Within r2SCAN+rVV10, Ag3La3Sb4 in I-43d is found to have a n(La 5d) per atom summed over filled states of 2.2, a La 5d-band center vs. VBM (occupied states) of -2.30 eV, a n(La 4f) per atom summed over filled states of 0.2, a La 4f-band center vs. VBM (occupied states) of -1.49 eV, a n(Ag 4d) per atom summed over filled states of 9.7 and an Ag 4d-band center vs. VBM (occupied states) of -5.26 eV.

AuCoLa2N in P4/mmm was studied in r2SCAN, where its n(Au 5d) per atom summed over filled states equals 9.5, its mean energy of the filled gold 5d states measured from the Fermi level equals -5.08 eV, its n(N 2p) per atom summed over filled states equals 4.1 and its mean energy of the filled nitrogen 2p states measured from the Fermi level equals -4.24 eV.

Ca2AsI in R-3m was studied in r2SCAN+rVV10, where its n(As 4s) per atom summed over filled states equals 1.8, its As 4s-band center vs. VBM (occupied states) equals -9.00 eV, its n(As 4p) per atom summed over filled states equals 5.0, its As 4p-band center vs. VBM (occupied states) equals -0.82 eV, its n(I 5p) per atom summed over filled states equals 5.7 and its I 5p-band center vs. VBM (occupied states) equals -3.75 eV.

Within r2SCAN+rVV10, ordered La3GeTe1.5Se0.5 in C2/m is found to have a n(Se 4p) per atom summed over filled states of 4.5 and a mean energy of the filled selenium 4p states measured from the Fermi level of -4.24 eV.

half-Heusler PtMgSb was studied in r2SCAN, where its n(Pt 5d) per atom summed over filled states equals 9.3, its mean energy of the filled platinum 5d states measured from the Fermi level equals -3.56 eV, its n(Sb 5s) per atom summed over filled states equals 1.7, its mean energy of the filled antimony 5s states measured from the Fermi level equals -9.80 eV, its n(Sb 5p) per atom summed over filled states equals 3.9 and its mean energy of the filled antimony 5p states measured from the Fermi level equals -3.55 eV.

CuYTe2 in Pnma was studied in r2SCAN+rVV10, where its n(Y 4d) per atom summed over filled states equals 2.0, its n(Cu 3d) per atom summed over filled states equals 9.8, its Cu 3d-band center vs. VBM (occupied states) equals -2.60 eV, its n(Te 5s) per atom summed over filled states equals 1.7, its Te 5s-band center vs. VBM (occupied states) equals -11.37 eV and its n(Te 5p) per atom summed over filled states equals 4.6.

Ca2Pd2Cu4P5 in I4/mmm was studied in r2SCAN, where its n(Pd 4d) per atom summed over filled states equals 9.3, its mean energy of the filled palladium 4d states measured from the Fermi level equals -3.77 eV, its n(Cu 3d) per atom summed over filled states equals 9.7, its mean energy of the filled copper 3d states measured from the Fermi level equals -3.45 eV, its n(P 3p) per atom summed over filled states equals 4.1 and its mean energy of the filled phosphorus 3p states measured from the Fermi level equals -4.60 eV.

Within r2SCAN, Ba2LaF7 in P21/c is found to have a n(Ba 5p) per atom summed over filled states of 5.9, a Ba 5p-band center vs. VBM (occupied states) of -8.27 eV, a n(La 5d) per atom summed over filled states of 0.9, a La 5d-band center vs. VBM (occupied states) of -1.79 eV, a n(La 4f) per atom summed over filled states of 0.2 and a La 4f-band center vs. VBM (occupied states) of -1.10 eV.

Within r2SCAN, Nb3Ca2Ge4 in P21/c is found to have a n(Nb 4d) per atom summed over filled states of 4.4, a mean energy of the filled niobium 4d states measured from the Fermi level of -2.01 eV, a n(Ge 4s) per atom summed over filled states of 1.4, a mean energy of the filled germanium 4s states measured from the Fermi level of -8.82 eV, a n(Ge 4p) per atom summed over filled states of 3.2 and a mean energy of the filled germanium 4p states measured from the Fermi level of -2.74 eV.

Within r2SCAN, Cu2YCa in P4/mmm is found to have a n(Y 4d) per atom summed over filled states of 2.5, a mean energy of the filled yttrium 4d states measured from the Fermi level of -1.96 eV, a n(Cu 3d) per atom summed over filled states of 9.8 and a mean energy of the filled copper 3d states measured from the Fermi level of -3.04 eV.

Zn3Au9La in C2/m was studied in r2SCAN, where its n(La 5d) per atom summed over filled states equals 2.3, its mean energy of the filled lanthanum 5d states measured from the Fermi level equals -3.36 eV, its n(La 4f) per atom summed over filled states equals 0.2, its mean energy of the filled lanthanum 4f states measured from the Fermi level equals -2.64 eV, its n(Au 5d) per atom summed over filled states equals 9.7 and its mean energy of the filled gold 5d states measured from the Fermi level equals -4.67 eV.

Within r2SCAN, Ni15CoGe4 in P4/mmm is found to have a n(Co 3d) per atom summed over filled states of 7.6, a mean energy of the filled cobalt 3d states measured from the Fermi level of -3.05 eV, a n(Ni 3d) per atom summed over filled states of 8.9, a mean energy of the filled nickel 3d states measured from the Fermi level of -2.14 eV, a n(Ge 4s) per atom summed over filled states of 1.5 and a mean energy of the filled germanium 4s states measured from the Fermi level of -9.88 eV.

Within r2SCAN+U, PaMnLiO5 in C2/c is found to have a n(Mn 3d) per atom summed over filled states of 4.8, a Mn 3d-band center vs. VBM (occupied states) of -3.86 eV, a n(Pa 6d) per atom summed over filled states of 1.5, a Pa 6d-band center vs. VBM (occupied states) of -3.60 eV, a n(Pa 5f) per atom summed over filled states of 1.5 and a Pa 5f-band center vs. VBM (occupied states) of -2.02 eV.

CoNiCuS4 in Imma was studied in r2SCAN, where its n(S 3p) per atom summed over filled states equals 4.6 and its mean energy of the filled sulfur 3p states measured from the Fermi level equals -4.23 eV.

Within r2SCAN+rVV10, HgAg2GeTe4 in I-4 is found to have a n(Ge 4p) per atom summed over filled states of 2.4, a n(Te 5s) per atom summed over filled states of 1.8, a Te 5s-band center vs. VBM (occupied states) of -11.42 eV, a n(Te 5p) per atom summed over filled states of 4.5 and a Te 5p-band center vs. VBM (occupied states) of -2.76 eV.

Cs2Ru(NO)Cl5·2H2O in P21/c was studied in r2SCAN, where its n(N 2p) per atom summed over filled states equals 2.6, its N 2p-band center vs. VBM (occupied states) equals -8.14 eV, its n(H 1s) per atom summed over filled states equals 0.4, its H 1s-band center vs. VBM (occupied states) equals -7.40 eV, its n(Cl 3p) per atom summed over filled states equals 5.5 and its Cl 3p-band center vs. VBM (occupied states) equals -1.92 eV.

C2H4CdCl2N4 in P21/c was studied in r2SCAN+rVV10, where its n(Cd 4d) per atom summed over filled states equals 10, its Cd 4d-band center vs. VBM (occupied states) equals -6.56 eV, its n(C 2p) per atom summed over filled states equals 2.0, its C 2p-band center vs. VBM (occupied states) equals -5.45 eV, its n(N 2p) per atom summed over filled states equals 4.0 and its N 2p-band center vs. VBM (occupied states) equals -4.41 eV.

CrTiGeC in P-3m1 was studied in r2SCAN, where its n(Ge 4p) per atom summed over filled states equals 2.9, its mean energy of the filled germanium 4p states measured from the Fermi level equals -3.40 eV, its n(C 2p) per atom summed over filled states equals 3.4 and its mean energy of the filled carbon 2p states measured from the Fermi level equals -4.09 eV.

Within r2SCAN, AcAsO in Cmcm is found to have a n(Ac 6d) per atom summed over filled states of 1.3, a mean energy of the filled actinium 6d states measured from the Fermi level of -3.51 eV, a n(Ac 5f) per atom summed over filled states of 0.4, a mean energy of the filled actinium 5f states measured from the Fermi level of -2.96 eV, a n(As 4s) per atom summed over filled states of 1.6 and a mean energy of the filled arsenic 4s states measured from the Fermi level of -10.60 eV.

Within r2SCAN, AlGeF5 in Immm is found to have a n(F 2p) per atom summed over filled states of 5.6 and a F 2p-band center vs. VBM (occupied states) of -3.87 eV.

Nb3CaSr4O12 in Im-3m was studied in r2SCAN, where its n(Nb 4d) per atom summed over filled states equals 2.7, its mean energy of the filled niobium 4d states measured from the Fermi level equals -6.72 eV, its n(O 2p) per atom summed over filled states equals 5.1 and its mean energy of the filled oxygen 2p states measured from the Fermi level equals -5.42 eV.

Within r2SCAN+rVV10, K3Na2AuP2 in P63/mmc is found to have a n(K 3p) per atom summed over filled states of 6.0, a K 3p-band center vs. VBM (occupied states) of -14.83 eV, a n(Au 5d) per atom summed over filled states of 9.7, an Au 5d-band center vs. VBM (occupied states) of -4.25 eV, a n(P 3p) per atom summed over filled states of 4.6 and a P 3p-band center vs. VBM (occupied states) of -1.32 eV.

Fe5SiB2 in I4/mcm was studied in r2SCAN, where its n(Fe 3d) per atom summed over filled states equals 6.8, its mean energy of the filled iron 3d states measured from the Fermi level equals -3.09 eV, its n(Si 3p) per atom summed over filled states equals 3.2, its mean energy of the filled silicon 3p states measured from the Fermi level equals -4.75 eV, its n(B 2p) per atom summed over filled states equals 2.8 and its mean energy of the filled boron 2p states measured from the Fermi level equals -5.03 eV.

Ni2Fe3VP6O24 in R3 was studied in r2SCAN+U, where its n(Ni 3d) per atom summed over filled states equals 8.2, its Ni 3d-band center vs. VBM (occupied states) equals -2.78 eV, its n(Fe 3d) per atom summed over filled states equals 5.6, its Fe 3d-band center vs. VBM (occupied states) equals -5.56 eV, its n(V 3d) per atom summed over filled states equals 2.8 and its V 3d-band center vs. VBM (occupied states) equals -4.44 eV.